DFT results

Formula & Symmetry & Method & Remark & r2SCAN anisotropy ratio (max/min) of the lattice thermal conductivity κL at 300 K & κ_lat along the lowest-conductivity axis (T = 300 K, r²SCAN) [W/m·K] & Isotropic average of the lattice thermal conductivity tensor at 300 K (Boltzmann transport, r2SCAN meta-GGA) [W/m·K] \\
\hline
ZrVO4 & P2/c & Boltzmann equation in r²SCAN & without scattering by spins & 1.71 & 6.31 & 8.77 \\
Mg4VO5 & I4/m & Boltzmann equation in r²SCAN & without scattering by spins & 1.05 & 32.92 & 33.42 \\